First-principles data

[MACE-MPA-0 (machine-learned potential)] Pb₂HfNbO₆ (lead hafnium niobium oxide) (#225): unit-cell volume (40 atoms) = 564.8 Å³, volume per atom = 14.12 Å³
[DFT-r2SCAN] AcPd₂B (actinium palladium boride) (#63): conventional cell volume = 332.3 Å³, number of atoms in the cell = 16
[DFT-PBEsol] intermetallic VRe₃ (#65): unit cell volume (Z = 2) = 113.7 Å³
[r2SCAN+rVV10] ordered Rb₀.₅Na₀.₅HgI₃ (#146): unit cell volume (hexagonal axes, 30 atoms) = 1284 Å³
[DFT-PBEsol] Lu₃ZrSe₄ (lutetium zirconium selenide) (#221): cell volume V (Z = 1) = 167.9 Å³
[r2SCAN0] Ag₈Bi₇MoF₃₂ (silver bismuth molybdenum fluoride) (#12): volume of the unit cell (Z = 2) = 1441 Å³
[DFT-HSE06] Ta5CN4 (R-3m): unit cell volume (hexagonal axes, 30 atoms) = 319.6 Å³, volume per atom = 10.65 Å³
[r2SCAN+rVV10] Zn2TiTe4 (P21/m): unit cell volume (42 atoms) = 1165 Å³